First-principles data

At the DFT (r2SCAN) level, ScMn2Ga5 (I4/mmm) (spins alternating (110) planes) (remark: doubtful: it includes the strain energy of another functional's geometry) shows an energy difference ΔE with respect to the ferromagnetically initialised state of 110.7 meV per Mn atom.